First-principles data

Crystal	Space group	Method	Result
Co2 La3 Y1	C2/m	r²SCAN	mean Bader basin volume V_Bader of La 31.7 Å³; mean Bader basin volume V_Bader of Y 22.4 Å³; mean Bader basin volume V_Bader of Co 27.2 Å³
Cs1 Gd1 O12 P4	P2_1/c	r²SCAN	mean Bader basin volume V_Bader of Cs 35.0 Å³; mean Bader basin volume V_Bader of Gd 14.0 Å³; mean Bader basin volume V_Bader of P 2.9 Å³; mean Bader basin volume V_Bader of O 15.6 Å³
Ca1 Pd3 Sb2	C2/m	r²SCAN	mean Bader basin volume V_Bader of Ca 13.8 Å³; mean Bader basin volume V_Bader of Pd 19.9 Å³; mean Bader basin volume V_Bader of Sb 23.9 Å³
Ba9In3O2	P-3m1	r²SCAN	mean Bader basin volume V_Bader of Ba 32.9 Å³; mean Bader basin volume V_Bader of In 61.9 Å³; mean Bader basin volume V_Bader of O 16.2 Å³
La1 P2 Rb1 S6	P2_1/c	r2SCAN+rVV10	mean Bader basin volume V_Bader of Rb 27.4 Å³; mean Bader basin volume V_Bader of La 20.9 Å³; mean Bader basin volume V_Bader of P 10.6 Å³; mean Bader basin volume V_Bader of S 29.9 Å³
Au2 Mg1 Sr2 Zn1	Ibam	r²SCAN	mean Bader basin volume V_Bader of Sr 21.8 Å³; mean Bader basin volume V_Bader of Mg 7.7 Å³; mean Bader basin volume V_Bader of Au 42.0 Å³; mean Bader basin volume V_Bader of Zn 18.1 Å³
Cu1 Ni1 Sn1	P4_2/mmc	r²SCAN	mean Bader basin volume V_Bader of Ni 12.6 Å³; mean Bader basin volume V_Bader of Cu 15.0 Å³; mean Bader basin volume V_Bader of Sn 20.9 Å³
Pd1 Sr3	Cmcm	r2SCAN+rVV10	mean Bader basin volume V_Bader of Sr 34.3 Å³; mean Bader basin volume V_Bader of Pd 52.0 Å³
Sn3Bi	P4/mmm	r2SCAN+rVV10	mean Bader basin volume V_Bader of Sn 28.7 Å³; mean Bader basin volume V_Bader of Bi 32.1 Å³
K2 Pb1 S1 Se1	P2_1/m	r2SCAN+rVV10	mean Bader basin volume V_Bader of K 22.7 Å³; mean Bader basin volume V_Bader of Pb 28.6 Å³; mean Bader basin volume V_Bader of Se 45.2 Å³; mean Bader basin volume V_Bader of S 40.2 Å³
Au1 Ge3 Te4	Amm2	r2SCAN+rVV10	mean Bader basin volume V_Bader of Au 23.2 Å³; mean Bader basin volume V_Bader of Ge 19.6 Å³; mean Bader basin volume V_Bader of Te 29.7 Å³
Bi2 Pt3 Sn1	Cmcm	r²SCAN	mean Bader basin volume V_Bader of Pt 22.4 Å³; mean Bader basin volume V_Bader of Sn 18.9 Å³; mean Bader basin volume V_Bader of Bi 23.4 Å³
Br2 Cl1 In1 Mn1	P2_1/m	r2SCAN+U+rVV10	mean Bader basin volume V_Bader of Mn 12.1 Å³; mean Bader basin volume V_Bader of In 31.0 Å³; mean Bader basin volume V_Bader of Br 34.1 Å³; mean Bader basin volume V_Bader of Cl 29.7 Å³
Cs1 O16 P5 V2	Pc	r2SCAN+U	mean Bader basin volume V_Bader of Cs 37.7 Å³; mean Bader basin volume V_Bader of V 8.0 Å³; mean Bader basin volume V_Bader of P 2.8 Å³; mean Bader basin volume V_Bader of O 16.1 Å³
Cs1 F12 In3 Tl2	R-3m	r²SCAN	mean Bader basin volume V_Bader of Cs 32.8 Å³; mean Bader basin volume V_Bader of Tl 38.4 Å³; mean Bader basin volume V_Bader of In 11.2 Å³; mean Bader basin volume V_Bader of F 17.1 Å³
Mo5 Nb6 Zn1	Immm	r²SCAN	mean Bader basin volume V_Bader of Nb 15.3 Å³; mean Bader basin volume V_Bader of Mo 18.5 Å³; mean Bader basin volume V_Bader of Zn 15.2 Å³
Ba1 Te2	C2/c	r2SCAN+rVV10	mean Bader basin volume V_Bader of Ba 29.2 Å³; mean Bader basin volume V_Bader of Te 46.0 Å³
O2 P1	P2_1/m	r2SCAN+rVV10	mean Bader basin volume V_Bader of P 7.5 Å³; mean Bader basin volume V_Bader of O 14.3 Å³
C7H11N3O2S	P-1	r2SCAN+rVV10	mean Bader basin volume V_Bader of C 8.4 Å³; mean Bader basin volume V_Bader of H 6.2 Å³; mean Bader basin volume V_Bader of O 16.4 Å³; mean Bader basin volume V_Bader of N 11.0 Å³; mean Bader basin volume V_Bader of S 27.2 Å³
La1 Te3 Tl1 Zn1	Cmcm	r2SCAN+rVV10	mean Bader basin volume V_Bader of Tl 31.9 Å³; mean Bader basin volume V_Bader of La 23.1 Å³; mean Bader basin volume V_Bader of Zn 16.7 Å³; mean Bader basin volume V_Bader of Te 43.6 Å³
La2 Ni3 P4 Zn1	P-4m2	r²SCAN	mean Bader basin volume V_Bader of La 19.6 Å³; mean Bader basin volume V_Bader of Ni 12.3 Å³; mean Bader basin volume V_Bader of Zn 12.1 Å³; mean Bader basin volume V_Bader of P 18.0 Å³
Hg1 La5 Te4	I4/m	r2SCAN+rVV10	mean Bader basin volume V_Bader of La 24.8 Å³; mean Bader basin volume V_Bader of Hg 42.4 Å³; mean Bader basin volume V_Bader of Te 42.4 Å³
Ag1 La1 Zn1	Imm2	r²SCAN	mean Bader basin volume V_Bader of La 23.9 Å³; mean Bader basin volume V_Bader of Ag 25.1 Å³; mean Bader basin volume V_Bader of Zn 20.8 Å³
Cr2 Rh1 Te4	Fdd2	r²SCAN	mean Bader basin volume V_Bader of Cr 12.6 Å³; mean Bader basin volume V_Bader of Rh 17.8 Å³; mean Bader basin volume V_Bader of Te 31.3 Å³